## rock-salt thorium monophosphide (100)/hexagonal cadmium sulfide (10-10) junction
r2SCAN+rVV10 results
remark: this method failed a lab check: work of separation
work of separation (WoS): 0.92 J m⁻²

## CsKSnSeS2 [C2/m]
r2SCAN+rVV10 results
electron DOS effective mass: 0.62 m0
effective density of states in the conduction band at 300 K: 1.2e+19 cm^-3
ΔE to next CB: 0.16 eV
effective hole mass: 2.5 m0
DOS effective mass m*_DOS (holes): 4.1 m0
valence band effective density of states N_v at 300 K: 2.1e+20 cm^-3

## Cr3Cu2MnSe8 [R-3m, rhombohedral]
r²SCAN results
log-log slope of magnetic moment versus volume: 0.72
bulk modulus under hydrostatic loading: 78.2 GPa

## junction between β-(AlxGa1−x)2O3 (x = 0.75) and β-(AlxGa1−x)2O3 (x = 0.375), coherently strained to (001)-oriented β-Al0.75Ga1.25O3
a dielectric-dependent hybrid + SOC results
remark: this method failed a lab check: barrier for holes
E_v(β-Al1.5Ga0.5O3) - E_v(β-Al0.75Ga1.25O3): -0.225 eV

## Nb2S10Sn3 [C2/m, monoclinic]
HISS results
calculated smallest direct gap: 0.681 eV

## MnV2O4 [Fd-3m]
PBE0 results
calculated VBM–CBM gap: 3.3 eV

## Pd3InSb2 [P21/m]
r²SCAN results
ω_p: 4.41 eV
rms Fermi velocity ⟨v_F²⟩^(1/2): 6.79 ×10⁵ m/s
figure of merit ρ_0λ: 18.2 ×10⁻¹⁶ Ω m²
smallest principal plasma frequency: 3.44 eV
maximum Drude plasma frequency: 4.93 eV
ρ × λ (best axis): 14.5 ×10⁻¹⁶ Ω m²

## Ag2LiNaS4Sr2 [Cm, monoclinic]
LDA results
remark: doubtful: it includes the strain energy of another functional's geometry
NaLi3Sr2S4–NaAg3Sr2S4 mixing energy (Cm endmembers as reference): -13.52 meV per atom

## epsilon-FeHO2, at 300 K
r2SCAN+U results
phonon thermal conductivity along the a axis: 17 W m⁻¹ K⁻¹
κ_ph ∥ b: 10 W m⁻¹ K⁻¹
κ_lat (c axis): 12 W m⁻¹ K⁻¹
observed: FeHO2 (goethite, Pnma): thermal conductivity = 2.91 W/(m K) (polycrystal, 298 K)

## α-quartz GeO2, substitutional B impurity at the Ge site (B_{Ge})
r²SCAN results
(-/0) defect level above the top of the valence band: 1.17 eV

## MgO [Fm-3m], element: O
r2SCAN+U results
O vacancy formation energy E_vac at the surface: 6.80 eV

## In2LaMg3 [Immm, orthorhombic]
r²SCAN results
N(E_F): 0.22 per eV per atom

## glassy Ge36Te34As30
r2SCAN+rVV10 results
remark: a learned potential made the glass; this method failed its lab check; its conductivities tend to be low
thermal conductivity (Allen-Feldman, 300 K): 0.162 W m⁻¹ K⁻¹
heat diffusivity at 300 K: 0.118 mm²/s

## h-BN [P63/mmc, hexagonal], substitutional Al impurity at the B site (Al_{B}), in the growth that favours it most
r2SCAN+rVV10 with HSE06 band edges results
remark: further charges may be stable
defect formation energy with E_F halfway between the VBM and CBM: 2.95 eV

## O6SnTa2 [C2/m, monoclinic]
r2SCAN shifted to the HSE06 gap results
index of refraction for b-polarized light (589 nm): 2.16
refractive index (589 nm, 21° from c): 2.21
n(589 nm) at 46° from the a axis: 2.40
observed: O6SnTa2 (C2/c): refractive index = 2.499 (at 589 nm, greatest principal value)

## Mn3Pt [I4/mmm, tetragonal]
r²SCAN results
ε_1 at 633 nm: 7.0
optical dielectric constant (imaginary part, 633 nm): 18

## LaSr3 [P63/mmc, hexagonal]
r²SCAN results
resistivity–mean free path product along the worst axis: 69.5 ×10⁻¹⁶ Ω m²
degree of transport spin polarisation: -17 %

## N3Sc2Ti [I4/mmm, tetragonal]
r²SCAN results
relative spread of the superconducting gap over the Fermi surface (r2SCAN, with any SOC correction): 319 %
clean-limit London penetration depth (r2SCAN, with any spin-orbit correction): 47 nm
clean-limit coherence length (r2SCAN, with any SOC correction): 506 nm
λ_ep⟨(ħω)²⟩ in r²SCAN, including any correction for spin–orbit coupling: 841 meV²
logarithmic average phonon frequency ω_log in r2SCAN, including any spin-orbit correction: 34.7 meV

## tetragonal SrTiN2 (001)/cubic zinc selenide (100) heterojunction, lattice match 2
r2SCAN+rVV10 with HSE06 band edges results
E_v(SrTiN2) - E_v(ZnSe): 0.247 eV
E_c(SrTiN2) - E_c(ZnSe): -0.178 eV

## Ge2Rh2Sr [I4/mmm, tetragonal]
r²SCAN results
ε_1 at 633 nm: 1.4
optical dielectric constant (imaginary part, 633 nm): 15

## P4SiSnZn2 [I-4, tetragonal], substitutional Al impurity at the Si site (Al_{Si}), in the growth that favours it most
r2SCAN with HSE06 band edges results
defect formation energy with E_F halfway between the VBM and CBM: -0.03 eV

## Cl12Cs2Mn3Y [R-3m, rhombohedral]
HSE results
largest magnitude of the magnetisation integrated over one Mn-centred atomic sphere: 4.27 μB

## KLiSO4 [Pna21]
r²SCAN results
3p-projected electron count per K site in the occupied bands: 6.0
centroid of the occupied K 3p PDOS (E_VBM = 0): -11.09 eV
3p-projected electron count per S site in the occupied bands: 1.2
centroid of the occupied S 3p PDOS (E_VBM = 0): -5.89 eV
2p-projected electron count per O site in the occupied bands: 5.0
centroid of the occupied O 2p PDOS (E_VBM = 0): -2.55 eV

## S6Te2Zr [C2/m, monoclinic]
r2SCAN+rVV10 results
calculated E_g^dir (with SOC): 1.06 eV

## Br5Cs2Tl [Pnma, orthorhombic], (100) surface plane, outermost layer Cs, subsurface 3 Br, from the bulk band edges
HSE results
VBM depth below vacuum: 6.4 eV

## Ba2O8Tc3 [Cmmm, orthorhombic]
PBE0 results
maximum local magnetic moment: 1.57 μB
magnetic polarization J: 0.00 T

## AlGa3N4 [P-43m, cubic]
r²SCAN results
refraction index: 2.263

## TcO2F [Imma]
r²SCAN results
ε_1 at 633 nm: -3.9
optical dielectric constant (imaginary part, 633 nm): 3.1

## La3P2S [Immm]
r2SCAN+rVV10 results
N(E_F): 0.28 per eV per atom

## As2Ga5PS3 [Pmm2, orthorhombic]
r²SCAN results
high-frequency dielectric constant ε_∞: 7.61
lattice contribution to the permittivity ε_latt: 3.17
refraction index: 2.76
birefringence δ: 0.076
sub-bandgap reflectance: 0.219
electronic polarizability: 40.4 Å³ per formula unit

## F3Ga2 [C2/m, monoclinic], at 4 GPa
HSE results
lattice parameter along the a axis: 13.98 Å
cell length b: 3.958 Å
unit-cell parameter c: 5.126 Å
volumetric mass density: 4.756 g/cm^3
average nearest-neighbor distance: 2.022 Å
minimum first-shell distance around F: 1.925 Å

## Cu2LaMgZn [I-4m2, tetragonal]
r²SCAN results
CIE L*: 84
CIELAB a* (+ red, − green): -6
b*: 11
C*_ab: 13